r2SCAN+rVV10 run on triclinic C14H10Cl2O2 [P-1, triclinic] finished: occupation n_2p per C atom = 2.7, band center ε_2p − E_VBM of occupied C states = -4.55 eV, occupation n_1s per H atom = 0.6, band center ε_1s − E_VBM of occupied H states = -5.50 eV, occupation n_2p per O atom = 4.7, band center ε_2p − E_VBM of occupied O states = -3.96 eV
DFT (r2SCAN) run on rhombohedral Cr8 Cu3 Ge1 S16 [R3m, rhombohedral] finished: occupation n_3d per Cu atom = 9.6, occupied Cu 3d band center relative to the Fermi level = -2.03 eV, occupation n_3d per Cr atom = 4.7, occupied Cr 3d band center relative to the Fermi level = -2.46 eV, occupation n_4s per Ge atom = 1.3, occupied Ge 4s band center relative to the Fermi level = -11.06 eV
r2SCAN+rVV10 run on monoclinic Br5 Mg1 Rb1 Zn1 [C2/c, monoclinic] finished: occupation n_4p per Rb atom = 6.0, band center ε_4p − E_VBM of occupied Rb states = -8.82 eV, occupation n_3d per Zn atom = 10, band center ε_3d − E_VBM of occupied Zn states = -5.35 eV, occupation n_4p per Br atom = 5.7, band center ε_4p − E_VBM of occupied Br states = -1.24 eV
DFT (r2SCAN) run on HfZr4TiSi4 [P4/m] finished: occupation n_5d per Hf atom = 3.1, occupied Hf 5d band center relative to the Fermi level = -1.60 eV, occupation n_4d per Zr atom = 3.2, occupied Zr 4d band center relative to the Fermi level = -2.01 eV, occupation n_3d per Ti atom = 2.8, occupied Ti 3d band center relative to the Fermi level = -1.19 eV
DFT (r2SCAN) run on tetragonal Ag1 Ba2 O6 Os1 [I4/m, tetragonal] finished: occupation n_2p per O atom = 5.0, band center ε_2p − E_VBM of occupied O states = -3.58 eV
DFT (r2SCAN) run on CaNiCuGa2 [I-4m2] finished: occupation n_4p per Ga atom = 2.7, occupied Ga 4p band center relative to the Fermi level = -2.67 eV
DFT (r2SCAN) run on hexagonal Cu1 Ge1 Yb1 [P6_3/mmc, hexagonal] finished: occupation n_5d per Yb atom = 2.0, occupied Yb 5d band center relative to the Fermi level = -3.40 eV, occupation n_4f per Yb atom = 13.6, occupied Yb 4f band center relative to the Fermi level = -0.73 eV, occupation n_3d per Cu atom = 9.7, occupied Cu 3d band center relative to the Fermi level = -3.15 eV
DFT (r2SCAN) run on Ru2AlGe [Pmma] finished: occupation n_4d per Ru atom = 7.6, occupied Ru 4d band center relative to the Fermi level = -2.34 eV, occupation n_3p per Al atom = 2.0, occupied Al 3p band center relative to the Fermi level = -3.99 eV, occupation n_4s per Ge atom = 1.2, occupied Ge 4s band center relative to the Fermi level = -9.85 eV
DFT (r2SCAN) run on orthorhombic Co3 Ni1 V12 [Pmmm, orthorhombic] finished: occupation n_3d per V atom = 4.0, occupied V 3d band center relative to the Fermi level = -1.97 eV, occupation n_3d per Co atom = 7.8, occupied Co 3d band center relative to the Fermi level = -2.37 eV, occupation n_3d per Ni atom = 8.7, occupied Ni 3d band center relative to the Fermi level = -2.86 eV
DFT (r2SCAN) run on tetragonal Ir2 La1 O2 P2 Y1 [P4mm, tetragonal] finished: occupation n_5d per La atom = 1.4, occupied La 5d band center relative to the Fermi level = -4.75 eV, occupation n_4f per La atom = 0.3, occupied La 4f band center relative to the Fermi level = -3.71 eV, occupation n_4d per Y atom = 1.4, occupied Y 4d band center relative to the Fermi level = -4.82 eV
DFT (r2SCAN) run on rhombohedral Cr1 Ge1 Mn2 Se6 [R3, rhombohedral] finished: occupation n_3d per Mn atom = 5.3, occupied Mn 3d band center relative to the Fermi level = -3.59 eV, occupation n_3d per Cr atom = 4.8, occupied Cr 3d band center relative to the Fermi level = -2.48 eV, occupation n_4s per Ge atom = 1.7, occupied Ge 4s band center relative to the Fermi level = -7.71 eV
DFT (r2SCAN) run on ZrNi4B4 [P42/nmc] finished: occupation n_4d per Zr atom = 2.9, occupied Zr 4d band center relative to the Fermi level = -3.18 eV, occupation n_3d per Ni atom = 8.7, occupied Ni 3d band center relative to the Fermi level = -2.91 eV, occupation n_2p per B atom = 2.7, occupied B 2p band center relative to the Fermi level = -4.90 eV